First-principles data

V6Ga2C (I4/mmm, tetragonal)
functional: r2SCAN meta-GGA
Im ε_inter at ħω = 0.5 eV: 70
Im ε_inter at ħω = 0.75 eV: 43
Im ε_inter at ħω = 1 eV: 38
Im ε_inter at ħω = 1.25 eV: 36
Im ε_inter at ħω = 1.5 eV: 32
Im ε_inter at ħω = 2 eV: 22

LaScZnAl (F-43m, cubic)
functional: r2SCAN meta-GGA
Im ε_inter at ħω = 0.5 eV: 38
Im ε_inter at ħω = 0.75 eV: 23
Im ε_inter at ħω = 1 eV: 28
Im ε_inter at ħω = 1.25 eV: 26
Im ε_inter at ħω = 1.5 eV: 28
Im ε_inter at ħω = 2 eV: 23

La4IrIn3 (P4/mmm, tetragonal)
functional: r2SCAN meta-GGA
Im ε_inter at ħω = 3 eV: 11
Im ε_inter at ħω = 5 eV: 7.9

CaAu3Sn (P4/nmm, tetragonal)
functional: r2SCAN meta-GGA
Im ε_inter at ħω = 0.5 eV: 57
Im ε_inter at ħω = 0.75 eV: 47
Im ε_inter at ħω = 1 eV: 47
Im ε_inter at ħω = 1.25 eV: 37
Im ε_inter at ħω = 1.5 eV: 23
Im ε_inter at ħω = 2 eV: 14

Ba2ZnGe (P21/m, monoclinic)
functional: r2SCAN meta-GGA
Im ε_inter at ħω = 3 eV: 9.1
Im ε_inter at ħω = 5 eV: 4.8

La2Au3Sb (Fmmm, orthorhombic)
functional: r2SCAN meta-GGA
Im ε_inter at ħω = 3 eV: 12
Im ε_inter at ħω = 5 eV: 9.4

Na2Po5 (C2/m, monoclinic)
functional: r2SCAN+rVV10
Im ε_inter at ħω = 3 eV: 8.3
Im ε_inter at ħω = 5 eV: 4.8

Sc3AlN2 (P63/mmc, hexagonal)
functional: r2SCAN meta-GGA
Im ε_inter at ħω = 0.5 eV: 15
Im ε_inter at ħω = 0.75 eV: 25
Im ε_inter at ħω = 1 eV: 13
Im ε_inter at ħω = 1.25 eV: 13
Im ε_inter at ħω = 1.5 eV: 14
Im ε_inter at ħω = 2 eV: 14